| crystal | symmetry | case | theory | remark | result |
|---|---|---|---|---|---|
| W2RhCuAl8 | P312 | - | r2SCAN+rVV10 | - | density of states N(E) averaged over approximately EF ± 0.4 eV 0.477 states/eV per atom |
| Cu2MnTi2O8 | Pmn21 | - | r2SCAN+U | - | frequency of the lowest Γ-point optical mode 61 cm⁻¹ |
| C14H14Br4O5 | P-1 | - | HSE06 | - | theoretical minimum direct band gap 4.60 eV; theoretical fundamental gap including spin–orbit effects 4.56 eV |
| CsScCdBr6 | P312 | - | GAM | doubtful | hole conductivity effective mass (directional harmonic mean) 3.077 m0 |
| krausite (KFe(SO4)2·H2O) | - | - | r2SCAN+U | - | theoretical energy band gap 2.55 eV |
| NiIrSbO6 | P4_2nm | at 600 K | r2SCAN+U | - | grain-interior phonon thermal conductivity parallel to a at 100 nm grain size 7.6 W/(m·K); phonon thermal conductivity in the b direction inside one 100 nm grain 7.6 W/(m·K); intragranular κ_lat along the c axis (grain size 100 nm) 8.8 W/(m·K) |
| Sc4ZnIn3 | P4/mmm | - | r²SCAN | - | real part of the dielectric function at 633 nm -0.22; dielectric loss factor ε″ at 633 nm wavelength 20 |
| Sr2PdO4 | I4/mmm | - | r²SCAN | - | volume-specific absorption cross-section σ_abs/V of a small sphere in H₂O (400–700 nm) 13 μm²/μm³; volume-specific absorption cross-section σ_abs/V of a small sphere in H₂O (700–1350 nm) 11 μm²/μm³ |